First-principles data

Calculations on RbCaIBr2 (P4mm) with r2SCAN+rVV10 yield an electron density-of-states effective mass of 0.37 m_0, an effective conduction band density of states (300 K) of 5.8e+18 cm⁻³, an energy difference between the first and second conduction bands of 0.28 eV, an effective mass (holes) of 1.7 m_0, a hole density-of-states effective mass of 6.2 m_0 and a N_v at 300 K of 3.8e+20 cm⁻³. Calculations on orthorhombic SrGeS2 (Pmc21) with DFT (r2SCAN) yield an electron density-of-states effective mass of 0.47 m_0, an effective conduction band density of states (300 K) of 8e+18 cm⁻³, an energy difference between the first and second conduction bands of 0.43 eV, an effective mass (holes) of 0.66 m_0, a hole density-of-states effective mass of 1.1 m_0 and a N_v at 300 K of 3e+19 cm⁻³. With DFT (r2SCAN), we obtain for triclinic K2GeO2 (P-1) an electron density-of-states effective mass of 1.2 m_0, an effective conduction band density of states (300 K) of 3.1e+19 cm⁻³, an energy difference between the first and second conduction bands of 0.67 eV, an effective mass (holes) of 2.2 m_0, a hole density-of-states effective mass of 2.9 m_0 and a N_v at 300 K of 1.2e+20 cm⁻³. Calculations on spinel MnIn2O4 with r2SCAN+U yield an electron density-of-states effective mass of 0.25 m_0, an effective conduction band density of states (300 K) of 3.2e+18 cm⁻³, a separation between the lowest conduction band and the next one of the same spin of 3.57 eV, an effective mass (holes) of 4.7 m_0, a hole density-of-states effective mass of 23 m_0 and a N_v at 300 K of 2.7e+21 cm⁻³. Calculations on orthorhombic Ba2Sr2La2Cu6O13 (Fmm2) with DFT (r2SCAN) yield an electron density-of-states effective mass of 1.4 m_0, an effective conduction band density of states (300 K) of 4e+19 cm⁻³, a separation between the lowest conduction band and the next one of the same spin of 0.11 eV, an effective mass (holes) of 0.96 m_0, a hole density-of-states effective mass of 2.7 m_0 and a N_v at 300 K of 1.1e+20 cm⁻³. Calculations on Mn(NO3)2 (Pa-3) with r2SCAN+U yield an electron density-of-states effective mass of 11 m_0, an effective conduction band density of states (300 K) of 9.7e+20 cm⁻³, a separation between the lowest conduction band and the next one of the same spin of 0.00 eV, an effective mass (holes) of 5.2 m_0, a hole density-of-states effective mass of 5.7 m_0 and a N_v at 300 K of 3.4e+20 cm⁻³. With r2SCAN+rVV10, we obtain for triclinic TlZnBr3 (P1) an electron density-of-states effective mass of 1.0 m_0, an effective conduction band density of states (300 K) of 2.6e+19 cm⁻³, an energy difference between the first and second conduction bands of 0.06 eV, an effective mass (holes) of 3.0 m_0, a hole density-of-states effective mass of 5.1 m_0 and a N_v at 300 K of 2.9e+20 cm⁻³. Calculations on CsNaWS4 (P21/m) with r2SCAN+rVV10 yield an electron density-of-states effective mass of 1.5 m_0, an effective conduction band density of states (300 K) of 4.7e+19 cm⁻³, an energy difference between the first and second conduction bands of 0.32 eV, an effective mass (holes) of 1.7 m_0, a hole density-of-states effective mass of 3.8 m_0 and a N_v at 300 K of 1.9e+20 cm⁻³. Calculations on rhombohedral Na4Y3MoO8 (R-3m) with r2SCAN+U yield an electron density-of-states effective mass of 1.7 m_0, an effective conduction band density of states (300 K) of 5.6e+19 cm⁻³, a separation between the lowest conduction band and the next one of the same spin of 0.03 eV, an effective mass (holes) of 2.7 m_0, a hole density-of-states effective mass of 3.7 m_0 and a N_v at 300 K of 1.8e+20 cm⁻³. With r2SCAN+rVV10, we obtain for orthorhombic As2Se5 (Fdd2) an electron density-of-states effective mass of 2.7 m_0, an effective conduction band density of states (300 K) of 1.1e+20 cm⁻³, an energy difference between the first and second conduction bands of 0.00 eV, an effective mass (holes) of 3.0 m_0, a hole density-of-states effective mass of 6.4 m_0 and a N_v at 300 K of 4.1e+20 cm⁻³. With DFT (r2SCAN), we obtain for monoclinic Rb2HPO4 (P21) an electron density-of-states effective mass of 0.49 m_0, an effective conduction band density of states (300 K) of 8.5e+18 cm⁻³, an energy difference between the first and second conduction bands of 1.95 eV, an effective mass (holes) of 37 m_0, a hole density-of-states effective mass of 23 m_0 and a N_v at 300 K of 2.8e+21 cm⁻³. Calculations on BaAgCuSe2 (Cmme) with r2SCAN+rVV10 yield an electron density-of-states effective mass of 1.1 m_0, an effective conduction band density of states (300 K) of 3e+19 cm⁻³, an energy difference between the first and second conduction bands of 0.15 eV, an effective mass (holes) of 0.62 m_0, a hole density-of-states effective mass of 0.69 m_0 and a N_v at 300 K of 1.4e+19 cm⁻³. Calculations on orthorhombic SrZnOS (Pbca) with DFT (r2SCAN) yield an electron density-of-states effective mass of 0.30 m_0, an effective conduction band density of states (300 K) of 4.1e+18 cm⁻³, an energy difference between the first and second conduction bands of 0.82 eV, an effective mass (holes) of 0.95 m_0, a hole density-of-states effective mass of 1.2 m_0 and a N_v at 300 K of 3.5e+19 cm⁻³. With DFT (r2SCAN), we obtain for cubic K3TeO4F (P-43m) an electron density-of-states effective mass of 0.78 m_0, an effective conduction band density of states (300 K) of 1.7e+19 cm⁻³, an energy difference between the first and second conduction bands of 3.54 eV, an effective mass (holes) of 10 m_0, a hole density-of-states effective mass of 34 m_0 and a N_v at 300 K of 4.9e+21 cm⁻³. With DFT (r2SCAN), we obtain for orthorhombic Mg2BN2Cl (Pbca) an electron density-of-states effective mass of 0.41 m_0, an effective conduction band density of states (300 K) of 6.7e+18 cm⁻³, an energy difference between the first and second conduction bands of 1.48 eV, an effective mass (holes) of 7.1 m_0, a hole density-of-states effective mass of 10 m_0 and a N_v at 300 K of 8.5e+20 cm⁻³. Calculations on Sr2H2Po (I4/mmm) with DFT (r2SCAN) yield an electron density-of-states effective mass of 0.67 m_0, an effective conduction band density of states (300 K) of 1.4e+19 cm⁻³, an energy difference between the first and second conduction bands of 1.31 eV, an effective mass (holes) of 0.56 m_0, a hole density-of-states effective mass of 4.5 m_0 and a N_v at 300 K of 2.4e+20 cm⁻³. With DFT (r2SCAN), we obtain for tetragonal BiCu2O4 (I41/a) an electron density-of-states effective mass of 4.9 m_0, an effective conduction band density of states (300 K) of 2.7e+20 cm⁻³, a separation between the lowest conduction band and the next one of the same spin of 0.28 eV, an effective mass (holes) of 2.8 m_0, a hole density-of-states effective mass of 4.2 m_0 and a N_v at 300 K of 2.2e+20 cm⁻³. Calculations on monoclinic RbBa2LaTe4 (P2/m) with r2SCAN+rVV10 yield an electron density-of-states effective mass of 0.70 m_0, an effective conduction band density of states (300 K) of 1.5e+19 cm⁻³, an energy difference between the first and second conduction bands of 1.03 eV, an effective mass (holes) of 0.83 m_0, a hole density-of-states effective mass of 0.92 m_0 and a N_v at 300 K of 2.2e+19 cm⁻³. Calculations on triclinic C6H17GeN3S3 (P-1) with r2SCAN+rVV10 yield an electron density-of-states effective mass of 3.4 m_0, an effective conduction band density of states (300 K) of 1.6e+20 cm⁻³, an energy difference between the first and second conduction bands of 0.46 eV, an effective mass (holes) of 5.4 m_0, a hole density-of-states effective mass of 5.3 m_0 and a N_v at 300 K of 3e+20 cm⁻³. With DFT (r2SCAN), we obtain for triclinic BaAsF5 (P-1) an electron density-of-states effective mass of 4.3 m_0, an effective conduction band density of states (300 K) of 2.3e+20 cm⁻³, an energy difference between the first and second conduction bands of 0.04 eV, an effective mass (holes) of 11 m_0, a hole density-of-states effective mass of 13 m_0 and a N_v at 300 K of 1.2e+21 cm⁻³. Calculations on monoclinic C10H11N3O2S (Cc) with r2SCAN+rVV10 yield an electron density-of-states effective mass of 5.7 m_0, an effective conduction band density of states (300 K) of 3.5e+20 cm⁻³, an energy difference between the first and second conduction bands of 0.06 eV, an effective mass (holes) of 9.8 m_0, a hole density-of-states effective mass of 13 m_0 and a N_v at 300 K of 1.2e+21 cm⁻³. Calculations on tetragonal CsK2Cd2Cl7 (I4/mmm) with r2SCAN+rVV10 yield an electron density-of-states effective mass of 0.55 m_0, an effective conduction band density of states (300 K) of 1e+19 cm⁻³, an energy difference between the first and second conduction bands of 1.14 eV, an effective mass (holes) of 2.2 m_0, a hole density-of-states effective mass of 11 m_0 and a N_v at 300 K of 9.7e+20 cm⁻³. Calculations on trigonal Cs2SO3 (P-3m1) with DFT (r2SCAN) yield an electron density-of-states effective mass of 4.1 m_0, an effective conduction band density of states (300 K) of 2.1e+20 cm⁻³, an energy difference between the first and second conduction bands of 0.00 eV, an effective mass (holes) of 3.4 m_0, a hole density-of-states effective mass of 6.6 m_0 and a N_v at 300 K of 4.3e+20 cm⁻³. Calculations on triclinic C11H8N2 (P-1) with r2SCAN+rVV10 yield an electron density-of-states effective mass of 4.2 m_0, an effective conduction band density of states (300 K) of 2.1e+20 cm⁻³, an energy difference between the first and second conduction bands of 0.26 eV, an effective mass (holes) of 8.9 m_0, a hole density-of-states effective mass of 7.0 m_0 and a N_v at 300 K of 4.6e+20 cm⁻³. Calculations on AgCuPu2O8 (P-1) with DFT (r2SCAN) yield an electron density-of-states effective mass of 7.9 m_0, an effective conduction band density of states (300 K) of 5.5e+20 cm⁻³, a separation between the lowest conduction band and the next one of the same spin of 0.21 eV, an effective mass (holes) of 4.9 m_0, a hole density-of-states effective mass of 7.1 m_0 and a N_v at 300 K of 4.7e+20 cm⁻³. Calculations on CsDy(SeO4)2 (P-3) with DFT (r2SCAN) yield an electron density-of-states effective mass of 0.61 m_0, an effective conduction band density of states (300 K) of 1.2e+19 cm⁻³, an energy difference between the first and second conduction bands of 1.13 eV, an effective mass (holes) of 9.6 m_0, a hole density-of-states effective mass of 16 m_0 and a N_v at 300 K of 1.6e+21 cm⁻³. With DFT (r2SCAN), we obtain for trigonal NaSrInF6 (P-31c) an electron density-of-states effective mass of 0.62 m_0, an effective conduction band density of states (300 K) of 1.2e+19 cm⁻³, an energy difference between the first and second conduction bands of 0.99 eV, an effective mass (holes) of 27 m_0, a hole density-of-states effective mass of 41 m_0 and a N_v at 300 K of 6.6e+21 cm⁻³. With DFT (r2SCAN), we obtain for monoclinic AuP2O6 (C2/c) an electron density-of-states effective mass of 20 m_0, an effective conduction band density of states (300 K) of 2.2e+21 cm⁻³, a separation between the lowest conduction band and the next one of the same spin of 1.93 eV, an effective mass (holes) of 11 m_0, a hole density-of-states effective mass of 7.8 m_0 and a N_v at 300 K of 5.5e+20 cm⁻³. With r2SCAN+rVV10, we obtain for C10H10Br4 (P21/c) an electron density-of-states effective mass of 2.8 m_0, an effective conduction band density of states (300 K) of 1.1e+20 cm⁻³, an energy difference between the first and second conduction bands of 0.00 eV, an effective mass (holes) of 2.4 m_0, a hole density-of-states effective mass of 6.6 m_0 and a N_v at 300 K of 4.3e+20 cm⁻³. Calculations on Fe-cordierite (Fe2Al4Si5O18) with r2SCAN+U yield an electron density-of-states effective mass of 6.9 m_0, an effective conduction band density of states (300 K) of 4.5e+20 cm⁻³, a separation between the lowest conduction band and the next one of the same spin of 0.00 eV, a hole density-of-states effective mass of 30 m_0, a N_v at 300 K of 4e+21 cm⁻³ and a VB1–VB2 splitting in the spin channel of the VBM of 0.00 eV. Calculations on monoclinic Na2BaFeV2O8 (C2/m) with r2SCAN+U yield an electron density-of-states effective mass of 2.6 m_0, an effective conduction band density of states (300 K) of 1e+20 cm⁻³, a separation between the lowest conduction band and the next one of the same spin of 0.17 eV, an energy of the opposite-spin conduction band minimum above the CBM of 0.20 eV, an effective mass (holes) of 3.5 m_0 and a hole density-of-states effective mass of 2.2 m_0. With DFT (r2SCAN), we obtain for BaAl2Si2O8 (C2/c) an electron density-of-states effective mass of 0.47 m_0, an effective conduction band density of states (300 K) of 8.2e+18 cm⁻³, an energy difference between the first and second conduction bands of 1.07 eV, an effective mass (holes) of 34 m_0, a hole density-of-states effective mass of 19 m_0 and a N_v at 300 K of 2.2e+21 cm⁻³.